Formula	Symmetry	Functional	Theoretical energy gap for one spin direction [eV]
CoH4Yb	Cmcm, no. 63	DFT-HSE06	4.26
Cd3F12Rb2Sc	R-3m, no. 166	DFT-HSE06	6.60
Li4O5Pa	I4/m, no. 87	DFT-HSE06	5.57
Ag3Cl2CrF6	C2/m, no. 12	DFT-HSE06	3.43
P4Rb6V	P63mc, no. 186	DFT-HSE06	1.36
K3Pu2ZrS6	C2/m	DFT-HSE06	3.39
MnP4Sr4	P42/nmc, no. 137	DFT-HSE06	2.07
Cu2S12V7	P-1, no. 2	DFT-HSE06	1.26
Ag2Cr2RhS6	C2/m, no. 12	DFT-HSE06	2.55
AsNiSe	P21/c, no. 14	DFT-HSE06	1.08
CmCuZnP2	P3m1, no. 156	DFT-HSE06	1.17
Ba6Co2N6O	R-3, no. 148	DFT-HSE06	2.05
Ba2MgO6Sb	Fm-3m, no. 225	DFT-HSE06	5.23
CsAg2HgF8	P-1	DFT-HSE06	3.48
La4Ti9Si4O30	C2/m	DFT-HSE06	4.63
F12Mg3NaRb4	Im-3m, no. 229	DFT-HSE06	9.77
BiCu3O6	Cmmm, no. 65	DFT-HSE06	1.86
As2MnNa3	Ibam, no. 72	DFT-HSE06	2.01
As2CdCe2O2V	P-4m2, no. 115	DFT-HSE06	2.10
PuHfCl6	C2/m	DFT-HSE06	5.32
MnSSe	C2/m, no. 12	DFT-HSE06	1.35
Ba2F8Ga	P-1, no. 2	DFT-HSE06	9.15
Ba2MgNbO6	Fm-3m, no. 225	DFT-HSE06	5.48
K4Np3PaS8	R-3m, no. 166	DFT-HSE06	3.80
Ag2Ni2O6Pt	C2/m, no. 12	DFT-HSE06	3.28
Sr3Co2CmO8	Cm, no. 8	DFT-HSE06	3.41
B6Ba7FeO18	R-3, no. 148	DFT-HSE06	3.68
Ce2O6Pa	Immm, no. 71	DFT-HSE06	4.76